Computed values

[DFT (r2SCAN)] LaRhIr2Ga2 (Cmmm): magnetic moment = 0.00 μB/formula unit
[hybrid DFT (HSE06)] tetragonal GaIn₄As₅ (I-4, tetragonal): total spin moment = 0.00 μB/formula unit
[r2SCAN+rVV10] tetragonal In₆Sr (P4/nbm, tetragonal): net magnetisation = 0.00 μB per formula unit
[PBEsol+SOC] Na2VS2F (C2/m): total spin moment = 0.00 μB/formula unit
[DFT (PBEsol)] orthorhombic EuSr (Cmmm, orthorhombic): M_tot per f.u. = 0.00 μB
[r2SCAN+U] K2CrOF5 (Cmcm): total magnetic moment = 0.00 μB per formula unit
[r2SCAN+rVV10] cubic OsYNaH₆ (F-43m, cubic): net magnetic moment = 0.00 μB/formula unit
[DFT (r2SCAN)] RhPt2Cu (P4/mmm): total spin moment = 1.83 μB per formula unit
[DFT (r2SCAN)] rhombohedral NiTiO₃ (R3c, rhombohedral) (remark: not the ground state): total magnetic moment = 2.0 μB/formula unit
[DFT (r2SCAN)] orthorhombic NaCl₃ (sodium trichloride) (P2₁2₁2₁, orthorhombic): total spin moment = 0.00 μB per formula unit
[DFT (r2SCAN)] orthorhombic Sn₂RuLa (Cmcm, orthorhombic): total spin moment = 0.00 μB/formula unit
[DFT (r2SCAN)] tetragonal Ga₂PdCo₂IrMn₂ (P-4m2, tetragonal) (remark: another spin order may be lower): net moment per formula unit = 9.54 μB
[DFT (PBEsol)] hexagonal GaRhPu (P-62m, hexagonal) (remark: not the ground state): total spin moment = 5.02 μB/formula unit
[RPBE] monoclinic WCl₄ (tungsten tetrachloride) (C2/m, monoclinic): total spin moment per formula unit = 0.00 μB
[r2SCAN+rVV10] InSiAsSe (R3m): magnetic moment = 0.00 μB/formula unit
[r2SCAN+D4] BiGeTe3 (R-3): magnetic moment = 0.00 μB per formula unit